{"formula": "In5Bi2Te", "sg": "Cm", "xc": "r2SCAN+rVV10", "crystal elongation from the Wulff construction": 1.03, "particle flatness (Wulff model)": 1.07, "percentage of total facet area from the dominant form in the equilibrium morphology [%]": 17, "weighted surface energy of the Wulff shape [J m-2]": 0.47, "E_f of a 5 nm nanoparticle [eV atom⁻¹]": 0.024, "ECS sphericity": 0.95}